DFT results

Formula  Symmetry  System  Method  Remark  Result
hexagonal NbAgSrO$_4$  #188  -  r²SCAN  -  mean atomic volume 16 A^3/atom
interface of β-Al$_{0.25}$Ga$_{1.75}$O$_3$ with β-AlGaO$_3$, coherently strained to (−201)-oriented β-Ga$_2$O$_3$  -  -  a dielectric-dependent hybrid + SOC  this method failed a lab check: barrier for holes  valence band step from β-AlGaO$_3$ to β-Al$_{0.25}$Ga$_{1.75}$O$_3$ 0.147 eV
Mg12AgIn3  P4/mmm  -  r²SCAN  -  real relative permittivity (n² − k²) at 633 nm -28; imaginary part of the dielectric constant at a wavelength of 633 nm 13
trigonal Nb$_2$Na$_2$Se$_3$S  #156  -  PBEsol  -  a-axis length 3.479 Å; lattice parameter c 14.75 Å; theoretical density 5.379 g/cc; avg. NN distance r$_{NN}$ 2.640 Å
tetragonal CuNaO  #139  hole carriers  r²SCAN + SOC  The holes are so heavy that they may hop rather than move in bands, which the calculation assumes  (PF/τ)_max (300 K) 12 ×10¹⁰ W/(m K² s); (PF/τ)_max (600 K) 18 ×10¹⁰ W/(m K² s); (PF/τ)_max (900 K) 20 ×10¹⁰ W/(m K² s)
Sc4ZrFe5  P4/mmm  at 6 GPa  r²SCAN  doubtful: the run may have ended in a false, metastable or unconverged electronic or spin state  a-axis length 3.185 Å; lattice parameter c 15.07 Å; theoretical density 5.977 g/cc; avg. NN distance r$_{NN}$ 2.682 Å; shortest center-to-vertex distance in the Sc coordination polyhedron 2.643 Å; distance from scandium to the furthest atom in its first coordination sphere 2.790 Å
monoclinic SnCoS  #14  -  r²SCAN shifted to the HSE06 gap  -  n$_∞$ 4.97; clamped-ion dielectric permittivity ε(∞) 24.7; real part of the complex refractive index at 589 nm 4.33; long-wavelength birefringence 0.181; Δn at 589 nm 0.192; direct absorption edge (α = 1 μm⁻¹) 0.77 eV
monoclinic Gd$_2$Ge$_2$O$_7$ (110) surface  #12  2 O termination above Gd, from the bulk band edges  r²SCAN  -  CBM depth below vacuum 2.4 eV
Nb5Ni  P4/mmm  -  PBEsol  -  elastic modulus C$_{33}$ 270.3 GPa; elastic modulus C$_{44}$ 23.51 GPa; VRH Poisson's ratio 0.420; speed of sound (longitudinal, polycrystalline) 5.127 km s⁻¹; transverse sound velocity v$_t$ of the polycrystalline aggregate 1.909 km s⁻¹; Debye characteristic temperature from elastic data 254.1 K
cubic Ni$_{20}$Hf$_3$B$_6$  #225  B 1s, reference: ZrB2, in space group 191  r²SCAN  -  BE relative to E$_F$ 187.77 eV; XPS binding energy shift -0.13 eV; initial-state component of the XPS chemical shift 0.21 eV; final-state contribution to the core-level shift -0.35 eV
RbBi2Br7  P-1  -  r²SCAN+rVV10  -  r.m.s. amplitude of vibration of bromine parallel to the a axis at 298 K 0.201 Å; √⟨u_b²⟩ of Br at 298 K 0.211 Å; square root of the c-axis mean-square displacement (MSD) of Br at 298 K 0.193 Å
tetragonal AuCu$_2$Sc  #139  -  r²SCAN  -  average Bader volume of Sc 10.1 Å3; average Bader volume of Cu 14.2 Å3; average Bader volume of Au 21.9 Å3
MnNb3Se6  P6322  (0001) surface, ending in Mn over 3 Se and, on the other side, ending in 3 Se over 3 Nb  r²SCAN  -  surface energy γ̄ (mean of top and bottom surfaces) 0.57 J m-2; azimuthally averaged mean surface stress (tensile > 0) 0.2 N/m
monoclinic CdCu$_2$B$_2$O$_6$  #14  -  r²SCAN+U  -  computed min. direct gap 1.98 eV
orthorhombic RbLiMgB$_4$H$_{16}$  #41  -  r²SCAN  -  ΔE$_{hull}$ 0.0 meV/atom; cohesive energy 3.22 eV per atom; theoretical density 1.24 g/cc
TiPd2Au2  P21/m  -  r²SCAN  -  E$_{form}$ -0.4 eV per atom
LiNbO3-type MgTiO3  R3c  Mo substituting for Ti, 1 in 8  mBJ  -  total spin magnetic moment of the cell 2 μ_B; maximum atom-resolved spin moment 1.600 μ_B
hexagonal ZnTa$_4$GeC$_2$  #187  -  r²SCAN  -  average interband ε₂ between 800 and 2500 nm 45
In4Sb3As  P-43m  at 600 K  r²SCAN+rVV10  -  median mean free path Λ of thermal energy carriers 94 nm; median heat-carrier speed 1.9 km s⁻¹; median heat-carrier lifetime 53 ps
Cd$_{0.25}$Zn$_{0.75}$Se  #186  randomly mixed alloy  r²SCAN+rVV10  -  ΔE$_{mix}$ 10.0 meV/atom; interaction parameter Ω 0.106 eV per shared site; theoretical density 5.44 g/cc; volume in excess of the Vegard's law prediction -0.2 %
trigonal TmCaCsBr$_6$  #149  -  r²SCAN+rVV10  -  mean atomic volume 40 A^3/atom
rhombohedral AlInSb$_2$  #160  -  r²SCAN+rVV10 and r²SCAN  -  dominant Raman mode frequency 186 cm-1; area % of the strongest Raman peak 28; scattering efficiency of the strongest Raman line 2700 ×10⁻⁹ per cm per sr; Raman scattering efficiency dS/dΩ summed over all modes 9500 ×10⁻⁹ per cm per sr; average high-frequency dielectric constant ε$_∞$ 12.01
orthorhombic IrK$_2$RbO$_2$  #58  -  HSE06  -  computed min. direct gap 2.75 eV
tetragonal AlAg$_5$Mn  #123  -  PBEsol+DMFT  -  computed energy gap 0.0 eV
orthorhombic PtUGe  #44  -  r²SCAN  -  imaginary part of the dielectric constant due to interband transitions at 3 eV 15; imaginary part of the dielectric constant due to interband transitions at 5 eV 11
tetragonal Hf$_3$SiO$_8$  #121  N$_{O}$, site 8i at 0.2 0.2 0.42, in the growth that favours it most  r²SCAN with HSE06 band edges  -  E$_{form}$ at the VBM (q = +3) -2.33 eV; E$_{form}$ at the VBM (q = -1) 4.13 eV
RuB  I41md  -  revTPSS  -  mean atomic volume 10 A^3/atom
tetragonal BiMgSrF  #129  hole carriers  r²SCAN + SOC  The undoped crystal's own electrons and holes change the coefficient by 10 μV/K or more up to 10¹⁸ per cm³ at 900 K, and the second set's often at heavier doping and lower temperature too. Those values hang on the gap, and on giving electrons and holes the same relaxation time. r2SCAN usually makes a gap too narrow. HSE06 gives these bands a gap of 0.78 eV  Seebeck coefficient S at T = 900 K and doping concentration 1e+18 cm⁻³ 306 μV/K; Seebeck coefficient S at T = 900 K and doping concentration 1e+19 cm⁻³ 404 μV/K; Seebeck coefficient S at T = 900 K and doping concentration 1e+20 cm⁻³ 228 μV/K; Seebeck coefficient S at T = 900 K and doping concentration 1e+21 cm⁻³ 108 μV/K
tetragonal Mg$_3$Sc  #123  -  r²SCAN  -  bulk modulus B$_0$ 44 GPa
monoclinic NpCaNa$_2$Te$_4$  #10  -  HSE06  -  computed energy gap 1.2 eV
tetragonal Ni$_3$CuSe$_4$  #115  -  r²SCAN  -  3d-projected electron count per Cu site in the occupied bands 9.6; occupied Cu 3d band centre relative to E$_F$ -2.64 eV; 3d-projected electron count per Ni site in the occupied bands 8.7; occupied Ni 3d band centre relative to E$_F$ -2.08 eV; 4p-projected electron count per Se site in the occupied bands 4.6; occupied Se 4p band centre relative to E$_F$ -3.93 eV
rhombohedral Al$_2$SrAs$_2$O$_7$  #155  -  r²SCAN  signs depend on the cell's orientation  d$_{11}$ (SHG) 1.60 pm/V